Simulation summary

formula  space group  functional  remark  result
B6P  R-3m, #166  PBE  -  unit cell volume (hexagonal axes) 368.6 Å³; number of atoms in the cell 42
NiPd3Si8  Pm-3m  LDA  -  unit cell volume (12 atoms) 178.6 Å³
hcp Y  P63/mmc  PBEsol  -  cell volume 62.66 Å³; number of atoms in the cell 2
CsAlC2S6  R-3, #148  SevenNet-0 (machine-learned potential)  -  unit cell volume (hexagonal axes) 746.5 Å³; number of atoms in the cell 30
CsCu2Cl2I  P21/m, #11  HSE06  -  conventional cell volume (Z = 2) 370.7 Å³
CdGeSTe  R3m, #160  PET-OMat-S (machine-learned potential)  -  conventional cell volume (hexagonal axes) 303.6 Å³; number of atoms in the cell 12
Ba2ZnMoO6  Fm-3m  PET-OMAD-S (machine-learned potential)  -  volume of the conventional unit cell (40 atoms) 526.7 Å³
Y4PNS2  P2/m  LAK  -  conventional cell volume (8 atoms) 164.5 Å³
K3HTe  Pm-3m, #221  r2SCAN  -  conventional cell volume (5 atoms) 152.1 Å³
n = 2 Ruddlesden–Popper Sr3Ti2O7  -  LDA  -  unit cell volume (Z = 2) 298.6 Å³
Sr2Pd3Cu  P63/mmc, #194  r2SCAN  -  cell volume (Z = 2) 239.3 Å³
LuScInF7  Amm2, #38  SevenNet-0 (machine-learned potential)  -  unit-cell volume (Z = 2) 316.4 Å³; volume per atom 15.82 Å³
Ag6BiAsO8  R3, #146  TM  -  unit cell volume (hexagonal axes) 666.9 Å³; number of atoms in the cell 48; volume per atom 13.89 Å³
Cs2ThI6  Fm-3m, #225  r2SCAN+rVV10  -  cell volume V 1704 Å³; number of atoms in the cell 36
ZrNF  F-43m, #216  revPBE  -  unit-cell volume (Z = 4) 143.8 Å³
NbNi3P3  Cmcm  r2SCAN+rVV10  -  cell volume (Z = 4) 348.0 Å³; volume per atom 12.43 Å³
In6N2PAs3  P3m1, #156  MACE-MPA-0 (machine-learned potential)  -  unit cell volume (12 atoms) 292.1 Å³; volume per atom 24.34 Å³
Dy2Al3Si2  C2/m, #12  r2SCAN  -  conventional cell volume 264.2 Å³; number of formula units Z 2
Y2CuO2Cl3  P21/m, #11  r2SCAN+rVV10  -  unit-cell volume 312.5 Å³; number of formula units Z 2
Sr16GeSi7O32  P1, #1  r2SCAN0  -  unit cell volume 779.0 Å³; number of formula units Z 1
Ti4CrGa14Ge  I4/m, #87  PBEsol  -  unit cell volume 598.8 Å³; number of atoms in the cell 40
CrFeHgZn  P4mm, #99  RPBE  not the ground state; doubtful: it relaxed to a cell whose proportions differ from the given one's by over 8%  unit cell volume (4 atoms) 65.58 Å³
Tl4GeTe3  I4/mcm  PBE  -  unit cell volume 1023 Å³; number of formula units Z 4; volume per atom 31.98 Å³
Ni3Pt2  Cmmm, #65  r2SCAN  -  unit cell volume (Z = 4) 252.8 Å³
Ca2LaIn9  I4/mmm  r2SCAN  -  conventional cell volume 1257 Å³; number of formula units Z 4; volume per atom 26.18 Å³
PbAs2Nb2O9  I4/mmm  MACE-MPA-0+D3(BJ) (machine-learned potential)  -  volume of the unit cell (Z = 2) 365.6 Å³
TaSTe  P-6m2  r2SCAN+rVV10  -  unit cell volume (6 atoms) 138.6 Å³
Ba2CdAs2  Cmc21  HSE06  -  volume of the unit cell 656.0 Å³; number of atoms in the cell 20; volume per atom 32.80 Å³
BaPbZr2O6  P4/mmm, #123  revPBE  -  conventional cell volume (Z = 1) 151.8 Å³
Nb2AlW12  I4/m, #87  r2SCAN+SOC  -  cell volume (30 atoms) 482.1 Å³
KAgO  F-43m, #216  SevenNet-0 (machine-learned potential)  -  unit cell volume 232.8 Å³; number of formula units Z 4; volume per atom 19.40 Å³
SiSn  P-3m1, #164  GFN1-xTB (tight binding)  -  cell volume 105.4 Å³; number of atoms in the cell 4